Simulation summary

Cs4MgCdSn2 in Cm, No. 8 by TM (remark: doubtful: it includes the strain energy of another functional's geometry) → configurational energy relative to the ordered C2/m structure containing 100% unlike pairs 0.174 meV/atom